AlGaMn2 in P4/mmm, No. 123
functional: DFT (PBEsol)
cell volume: 49.37 Å³
number of formula units Z: 1

Bi3Pt2Sb in P21, No. 4
functional: r²SCAN+rVV10
cell volume: 296.9 Å³
number of atoms in the cell: 12
volume per atom: 24.74 Å³

ScPS2Se2 in P1, No. 1
functional: hybrid DFT (HSE06)
cell volume (Z = 1): 153.1 Å³

Mn2MoO6 in P42/mnm
functional: PBE+U
cell volume: 201.4 Å³
number of formula units Z: 2
volume per atom: 11.19 Å³

Ga3Ti2N5 in Imm2, No. 44
functional: DFT (r2SCAN)
cell volume (Z = 2): 234.2 Å³

Ga4NP2Sb in Fmm2, No. 42
functional: DFT (r2SCAN)
cell volume: 615.9 Å³
number of formula units Z: 4

Mn2Ir4TlAl in P4/mmm
functional: PET-OMat-S (machine-learned potential)
remark: not the ground state
cell volume: 119.4 Å³
number of formula units Z: 1

Ni2PtFe6 in P-3m1, No. 164
functional: HISS
remark: doubtful: it relaxed to a cell whose proportions differ from the given one's by over 8%
cell volume: 115.9 Å³
number of atoms in the cell: 9

CoCu2S2 in I-4m2, No. 119
functional: r²SCAN+rVV10
cell volume: 610.0 Å³
number of atoms in the cell: 40

defect chalcopyrite cadmium indium telluride in I-4, No. 82
functional: r²SCANh
cell volume (14 atoms): 506.8 Å³

Zr5HfN6 in P-6m2, No. 187
functional: DFT (PBE)
cell volume (12 atoms): 144.0 Å³
volume per atom: 12.00 Å³

rock salt sodium fluoride
functional: DFT (PBEsol)
cell volume (8 atoms): 100.2 Å³

Ta3BaO6 in R3m, No. 160
functional: DFT (PBE)
cell volume (hexagonal axes, Z = 3): 380.9 Å³

CoNiO2 in R-3m, No. 166
functional: PET-OMat-S (machine-learned potential)
cell volume (hexagonal axes): 120.5 Å³
number of atoms in the cell: 12

spinel magnesium thiochromite
functional: r²SCAN+rVV10
cell volume (Z = 8): 1045 Å³
volume per atom: 18.66 Å³

CdGeO3 (cadmium metagermanate) in R-3c, No. 167
functional: DFT-LDA
cell volume (hexagonal axes): 303.3 Å³
number of atoms in the cell: 30